Simulation summary

[rev-vdW-DF2] SnPt4S4Se6 (P3m1): unit-cell volume = 310.0 Å³, number of formula units Z = 1
[r2SCAN] MgFe2Ge2 (I4/mmm): conventional cell volume (Z = 2) = 154.3 Å³
[r2SCAN] Hf5Ti2In5 (C2/m): unit cell volume = 505.0 Å³, number of atoms in the cell = 24
[LDA] TiMo3N2 (Imm2): unit-cell volume (Z = 2) = 138.2 Å³, volume per atom = 11.52 Å³
[r2SCAN+D4] InAl2AsP2 (Cm): unit-cell volume (Z = 2) = 272.1 Å³, volume per atom = 22.67 Å³
[MACE-MPA-0 (machine-learned potential)] In2AlGa3Sb6 (P1): unit-cell volume = 381.0 Å³, number of formula units Z = 1, volume per atom = 31.75 Å³
[PET-OMat-S (machine-learned potential)] HgCdSeTe (Pmm2): unit cell volume = 133.8 Å³, number of formula units Z = 1, volume per atom = 33.46 Å³
[LDA] Ga4TeSeS2 (Cm): volume of the unit cell = 382.6 Å³, number of formula units Z = 2